| crystal | symmetry | functional | magnetic moment [μB per atom] |
|---|---|---|---|
| F5FeK2 | C2/m, No. 12 | r2SCAN+U | 0.00 |
| InNa6Sn2 | Cmcm, No. 63 | DFT (r2SCAN) | 0.00 |